Computed values

PET-OMAD-S (machine-learned potential) predicts that Mg2AgAlTe4 in I-42m (-1.5% biaxial strain in the (100) plane, other dimensions held) has a strain energy of 3.916 meV per atom and a mean in-plane stress (negative in compression) of -1.375 GPa.

optB88-vdW gives B3 AlAs (-1.5% [110] uniaxial strain) a strain energy of 1.818 meV per atom and a uniaxial stress σ (positive in tension) of -1.647 GPa.